DFT results

* Ag₃SbO₃ in C2/m, monoclinic: r²SCAN+rVV10 net moment per formula unit 0.00 μB
* KBaIrH6 in F-43m: r²SCAN net moment per formula unit 0.00 μB
* SrHgPb in P63mc: r²SCAN+rVV10 net moment per formula unit 0.00 μB
* MnNi₈Pt₂Pd in Amm2, orthorhombic: PBEsol (remark: another spin order may be lower) net moment per formula unit 9.28 μB
* Cu₈CrSn₃Se₄S₈ in Cm, monoclinic: r²SCAN net moment per formula unit 0.00 μB
* CsAu₃S₂ in C2, monoclinic: HSEsol net moment per formula unit 0.00 μB
* Cu₃Se₂ in R32, rhombohedral: r²SCAN net moment per formula unit 0.57 μB
* ZnCrO(PO₄) in C2/c, monoclinic: r²SCAN+U net moment per formula unit 0.00 μB
* YSb₁₅Br₄₈ in Cm, monoclinic: HSE06+D3 net moment per formula unit 0.00 μB
* CsNa₂BN₂ in I4/mmm, tetragonal: r²SCAN net moment per formula unit 0.00 μB
* CeFeSi in P4/nmm, tetragonal: PBEsol net moment per formula unit 0.17 μB
* Sc₃GeSe₂ in Immm, orthorhombic: r²SCAN net moment per formula unit 0.00 μB
* PtI2 in I41/a: HSE06+D3 net moment per formula unit 0.00 μB
* Hf₄Os₅P₃ in Amm2, orthorhombic: r²SCAN net moment per formula unit 0.00 μB
* C₄H₁₄Cl₄CuN₂ in P2₁/c, monoclinic: r²SCAN+rVV10 net moment per formula unit 1.0 μB
* Rh2WO6 in P321: r²SCAN+U net moment per formula unit 0.00 μB
* Ta₂MoO₆ in P2/m, monoclinic: r²SCAN+U net moment per formula unit 0.00 μB
* B2 CoFe in Pm-3m, cubic: LDA net moment per formula unit 4.35 μB
* Cu2NbO4F in Pma2: r²SCAN net moment per formula unit 0.00 μB
* Ca2ZnGa3 in Cm: r²SCAN net moment per formula unit 0.00 μB
* MnAsO₄ in C2/c, monoclinic: r²SCAN+U net moment per formula unit 4.00 μB
* K₄VP₂S₉ in Pna2₁, orthorhombic: r²SCAN+rVV10 net moment per formula unit 1.00 μB
* Cs₂NiO₂(O₂) in C2/c, monoclinic: r²SCAN+U net moment per formula unit 2.00 μB
* Cs2RuIr7Te16 in Pm: r²SCAN+rVV10 net moment per formula unit 0.00 μB